Computed values

According to r²SCAN+rVV10 shifted to the HSE06 gap, C2HCuN4O2 [P212121] has a calculated energy difference ΔE (absorption onset minus band gap) of 0.09 eV, a lowest photon energy with direct absorption coefficient α_dir ≥ 10 μm⁻¹ of 2.12 eV, an α_dir(589 nm) of 8.5 per μm and a η_max of an ideal 0.5 μm thick solar cell (direct transitions only) of 21.0 %.
At the r2SCAN meta-GGA level, Pt5HgP [P4/mmm] shows an atomic volume of 15.9 Å³/atom.
According to r²SCAN+U+rVV10, monoclinic CoPdCl4 [No. 15] has an average Co Bader charge of 1.26 e, an average Pd Bader charge of 0.69 e and an average Cl Bader charge of -0.49 e.
At the r2SCAN meta-GGA level, MgAl2 [P63/mmc] shows an average Mg Bader charge of 1.53 e and an average Al Bader charge of -0.77 e.
At the r2SCAN meta-GGA level, orthorhombic Mg6Pt2In [No. 71] shows a L* of 90, a CIE a* of -1, a CIE 1976 b* coordinate of 6 and a C*_ab of 6.
According to HISS+SOC, monoclinic MgCd2Se3(110) [No. 12] (11.2 Å thick) has a surface EA of 3.67 eV.
At the DFT-LDA level, a thin (110)-oriented layer of Cd2ZnSe3 (~8 Å slab cut parallel to {21-30} of the hexagonal parent structure, with Te occupying the outermost Se sites) shows a calculated smallest direct gap of 1.604 eV.
At the r²SCAN+rVV10 level, tetragonal NbAs(001)/fcc Cu(110), fit 4 shows a minimum interfacial distance of 2.54 Å.
According to r2SCAN meta-GGA, monoclinic Ni5Rh4Ir [No. 12] (remark: metallic, and in good metals electrons carry most of the heat) has a B/G ratio of 2.08, a compressional wave velocity of 5.72 km/s, a transverse sound velocity of 3.10 km/s, an average sound speed v_avg of 3.46 km/s, a Debye temperature of 444 K and a κ_min of 1.2 W/m-K.
According to r2SCAN meta-GGA, G-phase Zr6Ni7Al16 has a distance between the nearest nickel and aluminum atoms of 2.45 Å and a distance between the nearest zirconium and aluminum atoms of 2.85 Å.
At the PET-OMat-S (machine-learned potential) level, trigonal Y2HfN3 [No. 164] shows a lowest q = 0 optical phonon frequency ν_opt (minus sign if imaginary) of 102.4 cm-1.
At the r²SCAN+rVV10 level, rhombohedral Ba2Cu2Ga [No. 166] shows a calculated band gap energy E_g of the free-standing monolayer of 0.00 eV.
According to HSEsol, La3Ga2 [I4/mmm] (+3% biaxial strain in the (001) plane, other dimensions held) has a calculated bandgap of 0.00 eV.
According to r2SCAN meta-GGA, rhombohedral Y4AgZn3 [No. 166] has a L* of 74, a CIE a* of 0.00, a CIE 1976 b* coordinate of 2 and a C*_ab of 2.
At the r2SCAN meta-GGA level, monoclinic Ca3Mg2Al4 [No. 12] shows an interband imaginary permittivity ε″ at 0.5 eV of 23, an interband imaginary permittivity ε″ at 0.75 eV of 20, an interband imaginary permittivity ε″ at 1 eV of 25, an interband imaginary permittivity ε″ at 1.25 eV of 45, an interband imaginary permittivity ε″ at 1.5 eV of 43 and an interband imaginary permittivity ε″ at 2 eV of 20.
At the r2SCAN meta-GGA level, orthorhombic Ba2Au5Ge [No. 44] shows a Ba 5p orbital occupancy per atom of 6.0, an occupied Ba 5p band center relative to the Fermi level of -14.20 eV, an Au 5d orbital occupancy per atom of 9.8, an occupied Au 5d band center relative to the Fermi level of -4.65 eV, a Ge 4s orbital occupancy per atom of 1.7 and an occupied Ge 4s band center relative to the Fermi level of -9.00 eV.
According to HSE06 hybrid DFT, rhombohedral ordered Na0.8Li0.2I [No. 166] ((11-20) biaxial strain, ε = -2%) has a calculated smallest direct gap of 4.674 eV, a total energy per atom referenced to zero strain of 2.290 meV/atom and a mean in-plane normal stress in the tension-positive convention of -0.638 GPa.
At the GGA-PBEsol level, hexagonal Ta6FeBi2 [No. 189] (at the lattice parameters of Ta6FeSb2) shows a D(E) averaged from about 0.2 eV below to about 0.2 eV above E_F of 0.622 states/eV per atom.
At the HSE06 hybrid DFT level, the complex formed by a substitutional scandium impurity at the zirconium site and a substitutional gallium impurity at the zirconium site (ScZr–GaZr) in monoclinic zirconium dioxide (remark: the host may rearrange around Ga_Zr–Sc_Zr(0); the host may rearrange around Ga_Zr(+2); the host may rearrange around Sc_Zr(+1)) shows a binding energy E_b (Fermi level at the host's own trapped hole's level, energy released on pairing) of 1.04 eV.
At the N12 level, trigonal Cu2SnBi [No. 164] (P-3m1 configuration, 25% heteroatomic pairs) (remark: doubtful: it includes the strain energy of another functional's geometry) shows a ΔE relative to the P-3m1 ordered structure (50% unlike pairs) of -1.948 meV/atom.
According to r2SCAN meta-GGA, triclinic AgRhF6 [No. 2] has an electron DOS effective mass of 3.6 m₀, a N_C (300 K) of 1.7e+20 cm^-3, a gap to the next-higher conduction band in the same spin channel of 0.05 eV, an energy separation to the opposite-spin conduction band minimum of 2.11 eV, a valence-band hole effective mass of 2.6 m₀ and a hole density-of-states effective mass of 3.5 m₀.
According to r²SCAN+U, a neutral F vacancy in rutile NiF2 [P42/mnm] (F-rich) has a ΔM_net of 1 μB.
According to vdW-DF3-opt1, orthorhombic Ti3MoSi2 [No. 42] has an atomic volume of 14.9 Å³/atom.
At the r2SCAN meta-GGA level, MnIn2Cr2S6 [C2/m] shows a calculated bandgap of 0.00 eV.
According to r²SCAN+rVV10, orthorhombic NaLi3TiTeSe3(101) [No. 19] has a γ_surf of 0.37 J m-2.
At the r2SCAN meta-GGA level, hexagonal Nb3SiS6 [No. 182] shows a distance between the nearest silicon and sulfur atoms of 2.45 Å and a distance between the nearest niobium and sulfur atoms of 2.47 Å.
According to HSE06 hybrid DFT, tetragonal LiCa2RuO6 [No. 87] has a total magnetic moment per atom of 0.10 Bohr magnetons per atom.
At the r2SCAN meta-GGA level, monoclinic Mo2Cr4Ge3C3 [No. 15] shows a total magnetic moment per atom of 0.00 Bohr magnetons per atom.
At the r²SCAN+D3(BJ) level, tetragonal FrRbK2OI2 [No. 107] shows a lowest q = 0 optical phonon frequency ν_opt (minus sign if imaginary) of 30.60 cm-1, a direction-averaged optical dielectric constant of 2.942 and an orientationally averaged refractive index in the long-wavelength limit of 1.715.
According to r2SCAN meta-GGA, cubic CoSi64 [No. 215] has a NN Si–Si separation of 2.34 Å and a distance between the nearest cobalt and silicon atoms of 2.40 Å.
At the r2SCAN meta-GGA level, orthorhombic Mn2RhCu [No. 25] shows a Re(ε) at 633 nm of 3.5 and a dielectric loss factor ε″ at 633 nm wavelength of 26.
According to GGA-PBEsol, CsCl-type AuY (remark: without LO-TO splitting) has a highest Γ-point phonon frequency of 105 cm-1.